When rhombohedral B2 Ni1 O6 Pd1 [R-3, rhombohedral] is calculated with r²SCAN+U, the magnetic moment is 0.00 μB/formula unit.
When tetragonal Fe2 Ir1 [I4/mmm, tetragonal] is calculated with r2SCAN, the magnetic moment is 6.94 μB/formula unit.
We ran r2SCAN on orthorhombic As1 Nb2 Sc1 [Cmcm, orthorhombic] and found that its net magnetic moment is 0.00 μB per formula unit.
When KBe2Sb2 [I4/mmm] is calculated with r2SCAN, the magnetic moment per formula unit is 0.00 μB.
When rhombohedral Ni1 O2 Zn1 [R-3m, rhombohedral] is calculated with LDA, the net moment per formula unit is 0.00 μB.
We ran r²SCAN+SOC on orthorhombic Fe1 Ir5 [Cmmm, orthorhombic] and found that its total spin moment is 0.00 μB/formula unit.
When monoclinic Al1 O4 W1 [P2₁/c, monoclinic] is calculated with r²SCAN+U, the total spin moment is 0.00 μB/formula unit.
When orthorhombic C2 Ca1 O4 [Pmna, orthorhombic] is calculated with r²SCAN+rVV10, the total magnetic moment per formula unit is 0.00 μB.
We ran r2SCAN on tetragonal Mg3 Ni2 [P4₂/mnm, tetragonal] and found that its net magnetic moment is 0.00 μB/formula unit.
We ran optB86b-vdW on monoclinic Au1 Se3 [P2/c, monoclinic] and found that its net moment per formula unit is 0.00 μB.
We ran PBEsol on orthorhombic C2 Mn5 Pt1 [Immm, orthorhombic] (remark: another spin order may be lower) and found that its total magnetic moment is 6.05 μB/formula unit.
We ran r²SCAN+rVV10 on orthorhombic Ca1 Cd1 Te2 [Pna2₁, orthorhombic] and found that its total spin moment is 0.00 μB/formula unit.
When monoclinic Ge1 Mn2 Se6 Ta1 [Pm, monoclinic] is calculated with r²SCAN+rVV10 (remark: the magnetic order is undecided), the net moment per formula unit is 1.09 μB.
When orthorhombic Al1 Ba4 Fe1 Nb2 O12 [Amm2, orthorhombic] is calculated with HSE06 (remark: another spin order may be lower), the net moment per formula unit is 5.0 μB.
When rhombohedral B1 Eu2 I1 N2 [R-3m, rhombohedral] is calculated with r2SCAN (remark: the magnetic order is undecided), the net magnetisation per formula unit is 14.00 μ_B.
We ran r²SCAN+rVV10 on trigonal Bi1 I1 Po1 [P-3m1, trigonal] and found that its magnetic moment is 0.00 μB/formula unit.